Calculated properties

With vdW-DF2, we obtain for cubic Li₂TiF₆ (Fm3̄m) a lowest optical phonon at the zone centre (negative if imaginary) of -220.8 cm⁻¹, an onset of strong absorption (10 per μm) of 4.739 eV, a reflectance at 589 nm of 6.370 %, a refractive index at 589 nm of 1.675, an extinction coefficient at 589 nm of 0.000 and a refractive index at 193 nm of 1.263.

With DFT-r2SCAN, we obtain for rhombohedral Ca₂Rh₃Ni (R3̄m) ([11̄00] axis strained uniaxially by +1%) a lowest optical phonon at the zone centre (negative if imaginary) of 102.4 cm⁻¹.